Simulation summary

With r2SCAN meta-GGA, we obtain for MgHfCo2 (space group P4/mmm) a plasma energy ħω_p of 2.77 eV, a Fermi velocity vF (rms) of 4.06 ×10⁵ m/s, a ρλ of 28.0 ×10⁻¹⁶ Ω m², a minimum plasma frequency of 1.90 eV, a largest principal plasma frequency of 3.12 eV and a product of resistivity and electron mean free path along the most favourable axis of 23.6 ×10⁻¹⁶ Ω m².

Calculations on Mg2NbRh2 (space group Cmmm) with r2SCAN meta-GGA yield a plasma energy ħω_p of 4.69 eV, a Fermi velocity vF (rms) of 5.01 ×10⁵ m/s, a ρλ of 12.6 ×10⁻¹⁶ Ω m², a minimum plasma frequency of 4.23 eV, a largest principal plasma frequency of 5.29 eV and a product of resistivity and electron mean free path along the most favourable axis of 11.2 ×10⁻¹⁶ Ω m².

With r2SCAN meta-GGA, we obtain for Ti4TaRu (space group C2/m) a plasma energy ħω_p of 3.51 eV, a Fermi velocity vF (rms) of 2.65 ×10⁵ m/s, a ρλ of 11.9 ×10⁻¹⁶ Ω m², a minimum plasma frequency of 2.78 eV, a largest principal plasma frequency of 3.89 eV and a product of resistivity and electron mean free path along the most favourable axis of 9.77 ×10⁻¹⁶ Ω m².

Calculations on La3Mg2Pd3In (space group Amm2) with r2SCAN meta-GGA yield a plasma energy ħω_p of 3.11 eV, a Fermi velocity vF (rms) of 3.70 ×10⁵ m/s, a ρλ of 20.0 ×10⁻¹⁶ Ω m², a minimum plasma frequency of 2.29 eV, a largest principal plasma frequency of 4.06 eV and a product of resistivity and electron mean free path along the most favourable axis of 12.2 ×10⁻¹⁶ Ω m².

With r2SCAN meta-GGA, we obtain for V14MoAl (space group P4/mmm) a plasma energy ħω_p of 4.73 eV, a Fermi velocity vF (rms) of 2.89 ×10⁵ m/s, a ρλ of 6.67 ×10⁻¹⁶ Ω m², a minimum plasma frequency of 4.67 eV, a largest principal plasma frequency of 4.84 eV and a product of resistivity and electron mean free path along the most favourable axis of 6.34 ×10⁻¹⁶ Ω m².

Calculations on Cu6AsSe2 (space group C2/c) with r2SCAN meta-GGA yield a plasma energy ħω_p of 2.50 eV, a Fermi velocity vF (rms) of 2.89 ×10⁵ m/s, a ρλ of 25.4 ×10⁻¹⁶ Ω m², a minimum plasma frequency of 1.99 eV, a largest principal plasma frequency of 3.03 eV and a product of resistivity and electron mean free path along the most favourable axis of 18.2 ×10⁻¹⁶ Ω m².

With r2SCAN meta-GGA, we obtain for Ca2Mg3Au9 (space group C222) a plasma energy ħω_p of 4.94 eV, a Fermi velocity vF (rms) of 8.93 ×10⁵ m/s, a ρλ of 18.9 ×10⁻¹⁶ Ω m², a minimum plasma frequency of 4.68 eV, a largest principal plasma frequency of 5.17 eV and a product of resistivity and electron mean free path along the most favourable axis of 17.2 ×10⁻¹⁶ Ω m².

With r2SCAN meta-GGA, we obtain for ScMgRh2 (space group Fm-3m) a plasma energy ħω_p of 6.00 eV, a Fermi velocity vF (rms) of 7.23 ×10⁵ m/s and a ρλ of 10.1 ×10⁻¹⁶ Ω m².

With r2SCAN meta-GGA, we obtain for Au2SiBi (space group R-3m) a plasma energy ħω_p of 8.11 eV, a Fermi velocity vF (rms) of 11.6 ×10⁵ m/s, a ρλ of 9.00 ×10⁻¹⁶ Ω m², a minimum plasma frequency of 7.54 eV, a largest principal plasma frequency of 8.38 eV and a product of resistivity and electron mean free path along the most favourable axis of 8.59 ×10⁻¹⁶ Ω m².

With r2SCAN meta-GGA, we obtain for Nb4CoGa (space group P4/mcc) a plasma energy ħω_p of 2.52 eV, a Fermi velocity vF (rms) of 2.13 ×10⁵ m/s, a ρλ of 19.0 ×10⁻¹⁶ Ω m², a minimum plasma frequency of 2.44 eV, a largest principal plasma frequency of 2.56 eV and a product of resistivity and electron mean free path along the most favourable axis of 18.8 ×10⁻¹⁶ Ω m².

Calculations on LuPdGa2 (space group Cmcm) with r2SCAN meta-GGA yield a plasma energy ħω_p of 4.73 eV, a Fermi velocity vF (rms) of 6.69 ×10⁵ m/s, a ρλ of 15.4 ×10⁻¹⁶ Ω m², a minimum plasma frequency of 4.54 eV, a largest principal plasma frequency of 4.98 eV and a product of resistivity and electron mean free path along the most favourable axis of 13.2 ×10⁻¹⁶ Ω m².

Calculations on Ba2MgAu4Ge3 (space group P-4m2) with r2SCAN meta-GGA yield a plasma energy ħω_p of 3.95 eV, a Fermi velocity vF (rms) of 5.89 ×10⁵ m/s, a ρλ of 20.1 ×10⁻¹⁶ Ω m², a minimum plasma frequency of 3.20 eV, a largest principal plasma frequency of 4.28 eV and a product of resistivity and electron mean free path along the most favourable axis of 17.4 ×10⁻¹⁶ Ω m².

With r2SCAN meta-GGA, we obtain for Pd12PtCu3 (space group P4/mmm) a plasma energy ħω_p of 4.90 eV, a Fermi velocity vF (rms) of 3.43 ×10⁵ m/s, a ρλ of 9.13 ×10⁻¹⁶ Ω m², a minimum plasma frequency of 4.36 eV, a largest principal plasma frequency of 5.15 eV and a product of resistivity and electron mean free path along the most favourable axis of 8.32 ×10⁻¹⁶ Ω m².

Calculations on Fe4Ni3 (space group I4/mmm) with r2SCAN meta-GGA yield a plasma energy ħω_p of 6.26 eV, a Fermi velocity vF (rms) of 4.36 ×10⁵ m/s, a ρλ of 8.43 ×10⁻¹⁶ Ω m², a minimum plasma frequency of 6.05 eV, a largest principal plasma frequency of 6.36 eV and a product of resistivity and electron mean free path along the most favourable axis of 7.38 ×10⁻¹⁶ Ω m².

Calculations on Fe2Co2NiIrAl2 (space group P-4m2) with r2SCAN meta-GGA yield a plasma energy ħω_p of 5.08 eV, a Fermi velocity vF (rms) of 5.60 ×10⁵ m/s, a ρλ of 14.3 ×10⁻¹⁶ Ω m², a minimum plasma frequency of 4.64 eV, a largest principal plasma frequency of 5.28 eV and a product of resistivity and electron mean free path along the most favourable axis of 13.6 ×10⁻¹⁶ Ω m².

With r2SCAN meta-GGA, we obtain for Rh5Pd (space group P4/mmm) a plasma energy ħω_p of 7.65 eV, a Fermi velocity vF (rms) of 4.60 ×10⁵ m/s, a ρλ of 4.24 ×10⁻¹⁶ Ω m², a minimum plasma frequency of 7.02 eV, a largest principal plasma frequency of 7.95 eV and a product of resistivity and electron mean free path along the most favourable axis of 3.88 ×10⁻¹⁶ Ω m².

With r2SCAN meta-GGA, we obtain for Sc4TaRu5 (space group P4/mmm) a plasma energy ħω_p of 5.65 eV, a Fermi velocity vF (rms) of 6.45 ×10⁵ m/s, a ρλ of 10.6 ×10⁻¹⁶ Ω m², a minimum plasma frequency of 4.73 eV, a largest principal plasma frequency of 6.06 eV and a product of resistivity and electron mean free path along the most favourable axis of 9.49 ×10⁻¹⁶ Ω m².

Calculations on La2Ir4GaSi3 (space group P-4m2) with r2SCAN meta-GGA yield a plasma energy ħω_p of 3.82 eV, a Fermi velocity vF (rms) of 4.17 ×10⁵ m/s, a ρλ of 15.1 ×10⁻¹⁶ Ω m², a minimum plasma frequency of 2.64 eV, a largest principal plasma frequency of 4.29 eV and a product of resistivity and electron mean free path along the most favourable axis of 12.3 ×10⁻¹⁶ Ω m².

With r2SCAN meta-GGA, we obtain for HfRhCu2 (space group I4/mmm) a plasma energy ħω_p of 4.88 eV, a Fermi velocity vF (rms) of 6.26 ×10⁵ m/s, a ρλ of 14.6 ×10⁻¹⁶ Ω m², a minimum plasma frequency of 4.12 eV, a largest principal plasma frequency of 5.22 eV and a product of resistivity and electron mean free path along the most favourable axis of 12.8 ×10⁻¹⁶ Ω m².

With r2SCAN meta-GGA, we obtain for CaCo2Ga2 (space group P4/nmm) a plasma energy ħω_p of 3.15 eV, a Fermi velocity vF (rms) of 3.53 ×10⁵ m/s, a ρλ of 18.2 ×10⁻¹⁶ Ω m², a minimum plasma frequency of 1.45 eV, a largest principal plasma frequency of 3.71 eV and a product of resistivity and electron mean free path along the most favourable axis of 13.0 ×10⁻¹⁶ Ω m².

With r2SCAN meta-GGA, we obtain for V10Si6C (space group P-31m) a plasma energy ħω_p of 2.86 eV, a Fermi velocity vF (rms) of 2.28 ×10⁵ m/s, a ρλ of 14.8 ×10⁻¹⁶ Ω m², a minimum plasma frequency of 2.83 eV, a largest principal plasma frequency of 2.93 eV and a product of resistivity and electron mean free path along the most favourable axis of 14.7 ×10⁻¹⁶ Ω m².

With r2SCAN meta-GGA, we obtain for ytterbium phosphide (space group Fm-3m) a plasma energy ħω_p of 3.47 eV and a Fermi velocity vF (rms) of 1.92 ×10⁵ m/s.

With r2SCAN meta-GGA, we obtain for La2CuGe3 (space group Pmm2) a plasma energy ħω_p of 3.26 eV, a Fermi velocity vF (rms) of 4.56 ×10⁵ m/s, a ρλ of 22.5 ×10⁻¹⁶ Ω m², a minimum plasma frequency of 2.92 eV, a largest principal plasma frequency of 3.77 eV and a product of resistivity and electron mean free path along the most favourable axis of 18.4 ×10⁻¹⁶ Ω m².

With r2SCAN meta-GGA, we obtain for Ga3Sn (space group Fm-3m) a plasma energy ħω_p of 11.20 eV, a Fermi velocity vF (rms) of 15.2 ×10⁵ m/s and a ρλ of 6.18 ×10⁻¹⁶ Ω m².